Q: What does DFT-r2SCAN give for Li2ReF6 in P42/mnm?
A: The in-plane (ab) electron effective mass is 49 m₀.

Q: What does DFT-r2SCAN give for ScCo4Sn4Ge2 in I-42m?
A: The T_C is 36 K, the mean-field ordering temperature is 46 K, the θ_CW is 46 K and the bandwidth of the spin-wave dispersion is 117 meV.

Task: estimate the r2SCAN with HSE06 band edges result for ScPd on CdS(0001) (remark: this method failed its lab check).
Answer: electron barrier height -0.51 eV and hole barrier height 2.67 eV

Q: What does DFT-r2SCAN give for a (10-1) slab of GeB2As4O11 in C2?
A: The surface ionization potential (IP) is 6.8 eV.

Q: What does DFT-HSE06 give for CsNdS2 in P63/mmc (remark: 4f levels left out)?
A: The calculated lowest direct bandgap is 3.50 eV.

Q: What does DFT-r2SCAN give for Mg4CuZn in I422?
A: The ρλ product along the least favorable axis is 13.0 ×10⁻¹⁶ Ω m².

Task: estimate the r2SCAN+rVV10 result for Y5AgTe4 in I4/m.
Answer: net magnetization 0.0 μB/atom

Q: What does DFT-r2SCAN give for Ti2NbP2 in P4/mbm?
A: The elastic constant C11 is 285 GPa, the elastic constant C12 is 81.9 GPa, the elastic constant C13 is 123 GPa, the elastic constant C33 is 266 GPa, the elastic constant C44 is 104 GPa and the elastic constant C66 is 95.3 GPa.

Task: estimate the DFT-PBEsol result for ZrAg2In in P2/m.
Answer: minimum optical phonon frequency ω_min at the Γ point (imaginary modes negative) 38.26 cm⁻¹, electron-phonon coupling constant λ 0.356 and electronic mean free path at T = 300 K 8.915 nm

Q: What does DFT-r2SCAN give for BaU2O7 (barium diuranate) in I41/amd?
A: The average electron effective mass is 15.00 m₀.

Q: What does DFT-r2SCAN give for ordered Ge0.4375Si0.5625 in Pm?
A: The elastic constant C44 is 48.4 GPa, the elastic constant C55 is 76.7 GPa, the elastic constant C66 is 76.5 GPa, the elastic constant C15 is 0.0 GPa, the elastic constant C25 is 0.0 GPa and the elastic constant C35 is 0.0 GPa.

Q: What does r2SCAN + SOC give for C13H16N2O2 in Cc?
A: The r2SCAN band gap with spin-orbit coupling is 3.24 eV.

Task: estimate the DFT-PBEsol result for Mg4GaSn in P4/mmm.
Answer: B_0 44 GPa

Q: What does r2SCAN+rVV10 give for C13H15N3O2 in P21/m?
A: The volume per atom is 9 Å^3/atom.

Q: What does DFT-HSE06 give for the (010) surface of SrTa2O6 in C2/m (ending in SrTa2O6 over SrTa2O6, from the bulk band edges)?
A: The surface ionization potential (IP) is 7.7 eV.

Q: What does DD-RSH-CAM give for substitutional C on the P site in RbNaZn2P2 in P-3m1?
A: The ε(0/-) − E_v is 0.68 eV and the E_c − ε(0/-) is 1.14 eV.